DFT results

monoclinic WScSr2S3O3 (Cm, no. 8) / WC (remark: doubtful: a missing or small moment may come from starting with too little spin, or none) / electronic density of states near the Fermi level (within about 0.2 eV) 0.258 states/eV per atom
orthorhombic ZrWSi2 (Imm2, no. 44) / vdW-DF-cx / electronic density of states near the Fermi level (within about 0.2 eV) 0.440 states/eV per atom / Fermi-surface average of v_F 4.543 10⁵ m/s
orthorhombic Cu2Nb (Immm, no. 71) / WC / electronic density of states near the Fermi level (within about 0.2 eV) 0.562 states/eV per atom / Fermi-surface average of v_F 3.948 10⁵ m/s
tetragonal Cd2Pt2La (I4/mmm, no. 139) / MS-PBEl / electronic density of states near the Fermi level (within about 0.2 eV) 0.476 states/eV per atom
NbIr2Ni (Cmcm) / DFT-PBEsol / electronic density of states near the Fermi level (within about 0.2 eV) 0.864 states/eV per atom
Mn3Sn (P63/mmc), (0001) surface, 4.2 Å film / DFT-PBEsol (remark: doubtful) / electronic density of states near the Fermi level (within about 0.2 eV) 1.353 states/eV per atom / spin polarisation in the vicinity of the Fermi level -2.52 %
rhombohedral PtIr (R-3m, no. 166) / DFT-r2SCAN / electronic density of states near the Fermi level (within about 0.2 eV) 1.196 states/eV per atom / Fermi-surface average of v_F 4.747 10⁵ m/s
cubic W5Mo3 (Im-3m, no. 229), constrained to the Nb3W5 lattice / r²SCAN+D3(BJ)-ATM / electronic density of states near the Fermi level (within about 0.2 eV) 0.481 states/eV per atom
Sr2RuAlO6 (Fm-3m), +1.5% biaxial strain in the (001) plane, other dimensions held / DFT (LDA) (remark: not the ground state) / electronic density of states near the Fermi level (within about 0.2 eV) 0.478 states/eV per atom / spin polarisation in the vicinity of the Fermi level -0.82 % / max. atomic spin moment m_s 1.149 μ_B
cubic AlTa6Ge (Pm-3, no. 200) / DFT-HSE06 / electronic density of states near the Fermi level (within about 0.2 eV) 1.069 states/eV per atom
orthorhombic Sn4Rh4CaSr (Cmmm, no. 65), uniaxial strain ∥ [001]: -1.5% / HSE12s / electronic density of states near the Fermi level (within about 0.2 eV) 0.272 states/eV per atom / strain energy 1.895 meV atom⁻¹ / uniaxial normal stress (compression negative) -2.008 GPa
rhombohedral GaHf2C (R-3m, no. 166) / r²SCAN+SOC / electronic density of states near the Fermi level (within about 0.2 eV) 0.262 states/eV per atom / Fermi-surface average of v_F 6.680 10⁵ m/s
tetragonal In3HfSc2 (P4/mmm, no. 123) / HSE12s / electronic density of states near the Fermi level (within about 0.2 eV) 0.727 states/eV per atom
MgMnAu2 (P4/mmm), (110) surface, 9.1 Å film / DFT-HSE06 / electronic density of states near the Fermi level (within about 0.2 eV) 0.347 states/eV per atom / spin polarisation in the vicinity of the Fermi level -3.84 % / max. atomic spin moment m_s 4.560 μ_B
cubic NiErSb (F-43m, no. 216), constrained to the ErNiBi lattice / DFT (LDA) / electronic density of states near the Fermi level (within about 0.2 eV) 3.687 states/eV per atom / Fermi-surface average of v_F 0.489 10⁵ m/s / spin polarisation in the vicinity of the Fermi level -92.58 % / max. atomic spin moment m_s 2.559 μ_B
TaNi6Cu (P-6m2) / DFT (LDA) / electronic density of states near the Fermi level (within about 0.2 eV) 0.943 states/eV per atom